DFT results

GGA-PBEsol gives Ni2Al2Ge (space group P-3m1) a unit-cell volume of 67.37 Å³ and a number of formula units Z of 1.
PBE0 predicts that rhombohedral AuAl31O48 (space group R3, No. 146) has a cell volume V (hexagonal axes) of 2064 Å³ and a number of atoms in the cell of 240.
GGA-PBEsol gives rhombohedral W2Co3Ni3 (space group R32, No. 155) a cell volume (hexagonal axes) of 276.7 Å³ and a number of atoms in the cell of 24.
r2SCAN+rVV10 gives monoclinic CoRhTe2Br2 (space group Pm, No. 6) a unit cell volume of 146.3 Å³, a number of formula units Z of 1 and a volume per atom of 24.38 Å³.
r2SCAN+rVV10 predicts that hexagonal ZrMoSe4 (space group P-6m2, No. 187) has a unit cell volume (6 atoms) of 137.9 Å³.
r²SCAN gives Ca2AuN (space group Cmcm) a volume of the unit cell of 314.7 Å³, a number of formula units Z of 4 and a volume per atom of 19.67 Å³.
revPBE+D3(BJ) gives Cs2FI (space group R-3m) a cell volume (hexagonal axes) of 496.2 Å³ and a number of formula units Z of 3.
HSE predicts that trigonal W10O3N15 (space group P3m1, No. 156) has a volume of the conventional unit cell of 580.7 Å³ and a number of atoms in the cell of 56.